Computed values

According to PBEsol, B₃Pb₃Sc (R3m) has a unit cell volume (hexagonal axes) of 477.2 Å³, a number of atoms in the cell of 21 and a volume per atom of 22.72 Å³.
At the r2SCANh level, P₄Se₁₁TeTi₂ (P1) shows a unit cell volume of 548.6 Å³, a number of formula units Z of 1 and a volume per atom of 30.48 Å³.
According to SevenNet-l3i5 (machine-learned potential), MnGa (Pm-3m) (remark: not the ground state) has a unit cell volume (2 atoms) of 25.99 Å³.
At the PET-OMAD-S (machine-learned potential) level, RbAlSbH (P63mc) shows a unit cell volume of 213.0 Å³ and a number of atoms in the cell of 8.
At the PET-OMAD-S (machine-learned potential) level, cubic Laves phase NaPt₂ shows a unit cell volume (24 atoms) of 418.2 Å³.
At the r2SCAN level, Co6HfZrTiSi6 (Fmm2) shows a unit cell volume of 778.8 Å³ and a number of formula units Z of 4.
At the PBEsol level, ordered Nb₀.₅Ta₀.₅Si (Pmm2) shows a unit cell volume (4 atoms) of 62.50 Å³.
According to r2SCAN, BeK₂Na₂P₂ (R3̄m) has a unit cell volume (hexagonal axes) of 579.8 Å³ and a number of formula units Z of 3.
At the PBEsol level, AlGa₅Sb₆ (P3m1) shows a unit cell volume of 342.6 Å³ and a number of formula units Z of 1.
According to PBE, F₆RbW (R3̄m) has a unit cell volume (hexagonal axes) of 445.0 Å³, a number of atoms in the cell of 24 and a volume per atom of 18.54 Å³.
According to r2SCAN, A15 PdV₃ has a unit cell volume (8 atoms) of 109.3 Å³ and a volume per atom of 13.66 Å³.
According to r2SCAN, GaMgPt₂ (I4/mmm) has a unit cell volume (Z = 2) of 119.4 Å³.
At the r2SCANh level, HNSr₂ (R3̄m) shows a unit cell volume (hexagonal axes, 12 atoms) of 237.1 Å³.
At the r2SCAN level, As₆Ga₇N (R3m) shows a unit cell volume (hexagonal axes, Z = 3) of 887.8 Å³.
According to r2SCAN+U, Cr₂F₆Na (P2₁) has a unit cell volume (18 atoms) of 231.8 Å³.
At the r2SCAN level, AsPTa₂ (P6̄m2) shows a unit cell volume of 66.31 Å³ and a number of formula units Z of 1.